Fe2GeO5 [C2/c] was studied in DFT (r2SCAN), where its density equals 5.48 g/cm³, its energy above competing phases equals 30 meV/atom and its cohesive energy equals 5.13 eV/atom.
KFeTeO6 [P312] was studied in r²SCAN+U, where its effective density of valence states at 300 K equals 1.5e+21 per cm³, its distance to the next valence band of its spin equals 0.02 eV and its distance to the valence top of the other spin equals 0.06 eV.
A Ta_Y center in tetragonal double perovskite Ba2YTaO6 was studied in r²SCAN with HSE06 band edges, where its transition level above valence band (+2/+1) equals 4.62 eV, its transition level below conduction band (+2/+1) equals 0.44 eV, its transition level above valence band (+1/-1) equals 4.87 eV and its transition level below conduction band (+1/-1) equals 0.19 eV.
Holes in SrCa3Ge2 [Pmc21] was studied in r²SCAN+SOC (remark: The undoped crystal's own electrons and holes change the coefficient by 10 μV/K or more up to 10¹⁸ per cm³ at 600 K and up to 10¹⁹ at 900 K, and the second set's often at heavier doping and lower temperature too. Those values, of which some even have their sign reversed, hang on the gap, and on giving electrons and holes the same relaxation time. r2SCAN usually makes a gap too narrow. HSE06 gives these bands a gap of 0.81 eV), where its highest power factor over relaxation time (300 K) equals 6.6 ×10¹⁰ W/(m K² s), its highest power factor over relaxation time (600 K) equals 16 ×10¹⁰ W/(m K² s) and its highest power factor over relaxation time (900 K) equals 23 ×10¹⁰ W/(m K² s).
Na2SiAs2 [Ibam] was studied in DFT (r2SCAN), where its mean Bader basin volume (Na) equals 10.6 Å³, its mean Bader basin volume (Si) equals 13.5 Å³ and its mean Bader basin volume (As) equals 42.3 Å³.
La on Ba's site in Ba3SrSb2O9 [P-1] (site 2i at 0.01 1.0 0.25) was studied in r²SCAN with HSE06 band edges, where its unpaired electrons (charge +1) equals 0.00, its unpaired electrons (charge 0) equals 1 and its unpaired electrons (charge -1) equals 0.00.
Sn5Ge3 [P1] was studied in DFT-PBEsol, where its lowest optical phonon at the zone centre (negative if imaginary) equals 24.56 cm⁻¹.
Within r²SCAN with the gap of G₀W₀@r²SCAN, with independent particles, TaPtGa [F-43m] (gap: G0W0, wavelength: 365, period: 100, width: 30, height: 150) is found to have a film's refractive index n at 365 nm of 2.84 and a film's extinction coefficient k at 365 nm of 4.16.
Within DFT (r2SCAN), Ba4SrAl5Ge [P-6m2] is found to have a states at the Fermi level of 0.25 per eV per atom.
Co3Rh2Ir4 [C2/m] was studied in DFT (r2SCAN), where its elastic constant (C46) equals 38.7 GPa.
Ba2Sb [I4/mmm] was studied in r²SCAN+rVV10 (remark: without LO-TO splitting), where its highest zone-center phonon equals 109 cm⁻¹.
Zr5SiSb3 [P6_3/mcm] was studied in DFT (r2SCAN), where its field gradient Vzz (Si) equals 4.04 ×10²¹ V/m², its field gradient's asymmetry (Si) equals 0.00, its field gradient Vzz (Sb) equals 7.70 ×10²¹ V/m², its field gradient's asymmetry (Sb) equals 1, its quadrupole coupling size (Sb) equals 101 MHz and its highest NQR line (Sb) equals 26.8 MHz.
A (10-11)-oriented surface of KXe34F [P-6m2] was studied in r²SCAN+rVV10 (remark: perhaps lowered by a distortion), where its surface energy equals 0.06 J/m².
MnFeCo2 [P4/mmm] was studied in DFT (r2SCAN), where its colour CIELAB (L*) equals 78, its colour CIELAB (a*) equals 1, its colour CIELAB (b*) equals -2 and its colour CIELAB (C*) equals 2.
Within DFT (r2SCAN), a (110)-oriented surface of Nb2O2F3 [C2/c] (outermost layer F, subsurface F, Nb and O) is found to have a tensile surface stress averaged over directions of 0.5 N/m.
Within MACE-MPA-0 (machine-learned potential), Cr2Ta2C3 [C2/m] is found to have a volume of 10.6 Å³ per atom.
Within r²SCAN+rVV10, a neutral V_Ga center in NaGaTe2 [I4/mcm] (Ga-rich) is found to have a formation energy of 2.91 eV.
Within DFT (r2SCAN), Sr4SSe3 [P2/c] is found to have a lattice constant a of 7.615 Å, a lattice constant b of 8.794 Å and a lattice constant c of 7.613 Å.
Lu6Mo2Fe9Al [P-3m1] was studied in DFT (r2SCAN), where its formation energy equals -0.07 eV per atom.
BaSrCaFeO6 [F-43m] was studied in mBEEF, where its magnetic moment equals 0.40 μB per atom.
HfVRh4Zn2 [P4/mmm] was studied in DFT (r2SCAN), where its states at the Fermi level per eV per atom of its element (Hf 5d) equals 0.22, its states at the Fermi level per eV per atom of its element (V 3d) equals 1.28, its states at the Fermi level per eV per atom of its element (Rh 4d) equals 0.37 and its states at the Fermi level per eV per atom of its element (Zn 3d) equals 0.005.
Within r²SCAN+rVV10, LiAg2Bi3Se6 [C2/m] is found to have a band centre from the valence band top (filled shells, Se 4p) of -2.84 eV.
Within r²SCAN+rVV10, RuHg3Sn [R-3m] is found to have a magnetic moment of 0.00 μB per atom.
the ZrCl2 (0001) (R3m)/GeO2 (100) (P4_2/mnm) heterointerface was studied in r²SCAN+rVV10 with HSE06 band edges, where its valence offset (film less substrate) equals 3.85 eV and its conduction offset (film less substrate) equals 1.47 eV.